| Compound | Space group | Case | Method | Seebeck coefficient at 600 K and an electron concentration of 10¹⁹ cm⁻³ (scattering rate proportional to the DOS) [μV/K] | Seebeck coefficient α at nh = 10¹⁹ cm⁻³ and T = 600 K with relaxation time τ ∝ 1/DOS [μV/K] |
|---|---|---|---|---|---|
| GeSbSe | Pnna, orthorhombic | temperature: 600, bands: hse06, doping: 19 | Boltzmann transport with scattering in proportion to the density of states (r²SCAN's bands fitted to HSE06's, with spin-orbit coupling) | -203 | 443 |